{"formula": "Sc₈SiC₅", "sg": "No. 82", "xc": "PET-OMat-S (machine-learned potential)", "formation energy [eV per atom]": -0.46}
{"formula": "calcium actinium ruthenium oxide Ca₂AcRuO₆", "sg": "No. 7", "xc": "DFT (r2SCAN)", "energy above hull [meV/atom]": 0.0, "cohesive energy [eV/atom]": 5.81, "density [g/cm³]": 6.17, "formation energy with spin-orbit coupling [eV/atom]": -2.710}
{"formula": "HgGeSe", "sg": "No. 12", "xc": "r2SCAN with spin–orbit coupling", "remark": "The undoped crystal's own electrons and holes change the coefficient by 10 μV/K or more up to 10²⁰ per cm³ at 300 K, up to 10²⁰ at 600 K and up to 10²⁰ at 900 K, and the second set's often at heavier doping and lower temperature too. Those values, of which some even have their sign reversed, hang on the overlap, and on giving electrons and holes the same relaxation time. r2SCAN can close a real gap. HSE06 gives these bands no gap", "undoped conductivity over relaxation time (300 K) [×10¹⁸ per Ω m s]": 63, "undoped conductivity over relaxation time (600 K) [×10¹⁸ per Ω m s]": 64, "undoped conductivity over relaxation time (900 K) [×10¹⁸ per Ω m s]": 67}
{"formula": "glassy Te-Sb-Ge (39 at.% Sb and 21 at.% Ge, balance Te)", "xc": "r2SCAN+rVV10", "remark": "a learned potential made the glass", "density [g/cm³]": 5.790, "Young's modulus [GPa]": 26.8, "mean coordination": 2.93, "mean bond length [Å]": 2.797, "formation energy [eV/atom]": 0.0706}